Simulation summary

Formula, Space group, Case, measured, Theory, Remark, Result
BaCa₂SnBr₈, P2/m, -, -, r²SCAN+rVV10, -, occupied Br 4p band centre relative to the VBM -2.08 eV
Ru₃W on ZrO₂, -, -, -, r²SCAN, a learned potential made the glass; this method failed a lab check: effective work function on HfO₂, "Φm,eff 4.345 eV"
Sc₂ZrIr₂, P3̄m1, -, -, r²SCAN, -, DOS at EF with SOC 0.56 per eV per atom; cohesive energy with SOC 6.18 eV atom⁻¹
BiZn₇O₃F₁₃, P2₁/m, -, -, r²SCAN+rVV10, -, net magnetization 0.00 Bohr magnetons per atom
Sr3Pa2ZrN6, C2/m, -, -, r²SCAN, -, g(EF) 0.55 per eV per atom
SrMg2InSi, I4mm, -, -, r²SCAN, -, ε1 at 633 nm 2.5; ε″(633 nm) 24
MnPt₆Sn, P4/mmm, -, -, r²SCAN, -, g(EF) 0.73 per eV per atom
Rb₂VF₂Cl₄, C2/m, "(110)-oriented surface, d_slab = 11.2 Å", -, GGA-PBEsol, -, net magnetization 0.11 Bohr magnetons per atom
La₂RhGe₃, Fmmm, -, -, r²SCAN, -, Drude plasma frequency 1.60 eV; square root of the mean-square Fermi velocity 2.87 ×10⁵ m/s; ρλ 63.0 ×10⁻¹⁶ Ω m²; lowest plasma frequency ωp 1.58 eV; largest intraband plasma frequency 1.62 eV; best-axis ρλ 61.0 ×10⁻¹⁶ Ω m²
C2/m Ga2O3(100) on I41/amd HfSiO4(110), -, -, "the interface of HfSiO4 with Ga2O3: valence band offset 0.02 eV (Ga2O3's edge is the higher, ALD-deposited HfSiO4 film, XPS), conduction band offset 2.38 eV (HfSiO4's edge is the higher, single crystal, HfSiO4 by ALD, XPS Kraut method)", r²SCAN+rVV10 with HSE06 band edges, -, Ev(Ga₂O₃) - Ev(HfSiO₄) 1.36 eV; Ec(Ga₂O₃) - Ec(HfSiO₄) -1.76 eV
α-Ta₅Si₃, -, -, resistivity 108 μΩ cm, r²SCAN, -, a-axis resistivity at 300 K 24 μΩ·cm; ρc(300 K) 22 μΩ·cm
TlBS2, R-3m, -, -, r²SCAN+rVV10, -, net magnetization 0.00 Bohr magnetons per atom
K2InPuO6, Fm-3m, -, -, r²SCAN, -, minimum Pu–O interatomic distance 2.00 angstrom; minimum In–O interatomic distance 2.16 angstrom; minimum K–O interatomic distance 2.94 angstrom
HgGa4As4S, R3m, -, -, r²SCAN, -, hole effective mass (harmonic mean over directions) 0.115 mₑ
CoPt (101)/IrO₂ (101) stack, -, -, -, r²SCAN+rVV10, -, ideal work of separation (W_sep) 3.10 J/m^2; closest atomic contact across the interface 1.84 angstrom; contact potential difference V_CPD -0.26 eV
Co₄Zn₃, I4/mmm, -, -, r²SCAN, -, spectral extent of optical hyperbolicity 0.00 eV; mean imaginary dielectric constant ε₂ due to interband transitions at wavelengths of 800 to 2500 nm 31